{"formula": "hexagonal Cs₂B₃C₁₅ (0001) surface", "sg": "P6₃/mmc", "xc": "r²SCAN", "surface energy [J/m²]": 0.21}
{"formula": "tetragonal Ba₃V₂O₇ (112) surface", "sg": "I4/mmm", "case": "outermost layer BaO, subsurface 2 O, from the bulk band edges", "xc": "HSE", "surface ionization energy [eV]": 4.69}
{"formula": "monoclinic YCo₃O₆", "sg": "C2/m", "case": "free carriers (electrons)", "xc": "HSE06+SOC", "Seebeck coefficient at 600 K (doping 1e+18 per cm³) [μV/K]": -772, "Seebeck coefficient at 600 K (doping 1e+19 per cm³) [μV/K]": -574, "Seebeck coefficient at 600 K (doping 1e+20 per cm³) [μV/K]": -377, "Seebeck coefficient at 600 K (doping 1e+21 per cm³) [μV/K]": -191}
{"formula": "cubic Tl₄CaPu₃O₁₂", "sg": "Im3̄m", "xc": "r²SCAN+U", "volume [Å³ per atom]": 15.9}
{"formula": "monoclinic Hg₂Sn₂P₃Sb", "sg": "C2", "xc": "GGA-PBEsol", "energy of formation [eV per atom]": 0.05}
{"formula": "tetragonal AuHfF₆", "sg": "I4/mmm", "xc": "r²SCAN shifted to the HSE06 gap", "calculated onset above band gap [eV]": 0.29, "onset of direct absorption at 10 per μm [eV]": 2.67, "direct absorption at 589 nm [per μm]": 0.00, "efficiency of an ideal solar cell 0.5 μm thick by direct absorption [%]": 7.8}
{"formula": "(SiO₂)₀.₆₈(ZnO)₀.₃₂ glass", "xc": "r²SCAN", "remark": "a learned potential made the glass", "static dielectric constant": 5.621}
{"formula": "rhombohedral LaZnAsO", "sg": "R3̄m", "case": "300 K", "xc": "r²SCAN", "lattice thermal conductivity [W/(m K)]": 6.9, "isotopically pure lattice thermal conductivity [W/(m K)]": 7.0, "lattice thermal conductivity in 100 nm grains [W/(m K)]": 4.0, "lattice thermal diffusivity [mm²/s]": 3.5, "isochoric heat capacity [MJ/(m³ K)]": 1.95, "heat capacity weighted anharmonic linewidth percent of frequency": 2.1}